FeGe (iron monogermanide) (Pm3̄m, No. 221) by r²SCAN → unit cell volume 23.35 Å³, number of atoms in the cell 2
FeGaNi₂ (P4/mmm, No. 123) by DFT-LDA → unit cell volume 43.57 Å³, number of atoms in the cell 4, volume per atom 10.89 Å³
K₂NaO₈V (I4̄2m, No. 121) by GGA-PBEsol → volume of the unit cell (24 atoms) 316.3 Å³, volume per atom 13.18 Å³
As₄Hg₂SiSn (I4̄, No. 82) by GGA-PBEsol → cell volume V 414.6 Å³, number of formula units Z 2
CdCN₂ (cadmium carbodiimide) (R3̄m, No. 166) by GGA-PBEsol → volume of the conventional unit cell (hexagonal axes, Z = 3) 157.3 Å³, volume per atom 13.11 Å³
CsHoZnTe3 (Cmcm) by r2SCAN+D3 → unit cell volume (24 atoms) 849.4 Å³, volume per atom 35.39 Å³
F (elemental fluorine) (Cmce, No. 64) by DFT-LDA (remark: doubtful: it relaxed to a cell whose proportions differ from the given one's by over 8%) → unit cell volume 88.46 Å³, number of atoms in the cell 8
aphthitalite (K₁.₅Na₀.₅SO₄) by r²SCAN → unit-cell volume 202.3 Å³, number of atoms in the cell 14, volume per atom 14.45 Å³